| Crystal | Space group | Theory | Remark | Result |
|---|---|---|---|---|
| Na₂AgAsS₄ | I4̄ | BEEF-vdW | - | volume of the conventional unit cell (Z = 2) 383.0 Å³ |
| WTaSSe₃ | C2/m | rev-vdW-DF2 | - | volume of the conventional unit cell (Z = 4) 495.8 Å³ |
| CsBiCd₂Br₈ | C2/m | r²SCAN+rVV10 | - | volume of the conventional unit cell (24 atoms) 860.9 Å³; volume per atom 35.87 Å³ |
| Ba₃CdF₈ | Pm | SevenNet-l3i5 (machine-learned potential) | - | volume of the conventional unit cell 211.6 Å³; number of formula units Z 1; volume per atom 17.64 Å³ |
| zinc-blende GaSb | F-43m | DFT (PBEsol) | - | volume of the conventional unit cell (Z = 4) 228.7 Å³ |
| Cu₃Se₂Te | P3m1 | PET-OMat-S (machine-learned potential) | - | volume of the conventional unit cell 256.4 Å³; number of formula units Z 2 |
| BaCaRu₂O₆ | Imm2 | MACE-MPA-0 (machine-learned potential) | - | volume of the conventional unit cell 253.6 Å³; number of atoms in the cell 20; volume per atom 12.68 Å³ |
| fcc Ir | - | DFT (PBEsol) | - | volume of the conventional unit cell (4 atoms) 56.20 Å³ |
| NbCo4Ag | F-43m | PET-OMat-S (machine-learned potential) | - | volume of the conventional unit cell (24 atoms) 307.1 Å³ |
| NH₄Sb(PO₄)F·H₂O | P1̄ | r²SCAN+rVV10 | - | volume of the conventional unit cell 301.8 Å³; number of atoms in the cell 30 |
| BaCa₂SeO₆ | R3̄ | hybrid DFT (HSE06) | - | volume of the conventional unit cell (hexagonal axes, 30 atoms) 424.4 Å³ |
| HgTiO₃ | R3c | r²SCAN+rVV10 | - | volume of the conventional unit cell (hexagonal axes) 341.7 Å³; number of atoms in the cell 30 |
| Nb₃MoSe₈ | Pm | rev-vdW-DF2 | - | volume of the conventional unit cell 256.1 Å³; number of atoms in the cell 12 |
| A-type Sc₂O₃ | - | DFT (PBEsol) | - | volume of the conventional unit cell (5 atoms) 54.33 Å³ |
| SrLa₃P₄ | P2/c | r²SCAN+rVV10 | - | volume of the conventional unit cell (16 atoms) 448.5 Å³ |
| AlN | Pm3̄n | DFT (r2SCAN) | - | volume of the conventional unit cell 151.3 Å³; number of formula units Z 6; volume per atom 12.61 Å³ |
| In₂AlGaN₃As | Cm | DFT (r2SCAN) | - | volume of the conventional unit cell 252.3 Å³; number of atoms in the cell 16 |
| orthorhombic La₂Ti₂O₇ | Cmc2₁ | r²SCAN+rVV10 | - | volume of the conventional unit cell (44 atoms) 551.8 Å³ |
| PdAu₂ | R3̄m | DFT (r2SCAN) | - | volume of the conventional unit cell (hexagonal axes) 299.6 Å³; number of atoms in the cell 18; volume per atom 16.64 Å³ |
| Au₂ZnSiSe₂S₂ | C2 | DFT (r2SCAN) | doubtful: this method may have relaxed the cell to another structure than the given one | volume of the conventional unit cell (16 atoms) 365.5 Å³ |
| Ag₃In₄ | I4/mmm | DFT-LDA | - | volume of the conventional unit cell (14 atoms) 278.3 Å³; volume per atom 19.88 Å³ |
| Ga2PN | P3m1 | MS-PBEl | - | volume of the conventional unit cell (Z = 1) 63.36 Å³ |
| InSb-I | - | DFT-LDA | - | volume of the conventional unit cell 270.2 Å³; number of formula units Z 4 |
| SrCa₂N₂ | P3̄m1 | DFT (PBEsol) | - | volume of the conventional unit cell (Z = 1) 90.78 Å³; volume per atom 18.16 Å³ |
| TiGe₃N₅ | P2₁/m | DFT (r2SCAN) | - | volume of the conventional unit cell 877.7 Å³; number of atoms in the cell 72; volume per atom 12.19 Å³ |
| B11 TiAu | P4/nmm | MACE-MPA-0 (machine-learned potential) | - | volume of the conventional unit cell (4 atoms) 67.37 Å³; volume per atom 16.84 Å³ |
| Ga₂SnPbSe₂ | R3m | SCAN+rVV10 | doubtful: the cells may differ in a second way, such as a distortion that only some of them made, so their differences needn't come from the stated change | volume of the conventional unit cell (hexagonal axes) 467.7 Å³; number of formula units Z 3 |
| SrNiBr6 | R-3 | DFT (PBEsol) | - | volume of the conventional unit cell (hexagonal axes) 665.6 Å³; number of formula units Z 3; volume per atom 27.73 Å³ |
| CoPt3 | Pm-3m | DFT (r2SCAN) | - | volume of the conventional unit cell (4 atoms) 58.00 Å³ |
| rock-salt BaTe | Fm-3m | r²SCAN0 | - | volume of the conventional unit cell (Z = 4) 350.6 Å³ |
| NiRu | P4/mmm | WC | - | volume of the conventional unit cell (Z = 1) 23.99 Å³ |
| NTe₂O | P1̄ | r²SCAN+D3(BJ) | - | volume of the conventional unit cell 320.8 Å³; number of atoms in the cell 16; volume per atom 20.05 Å³ |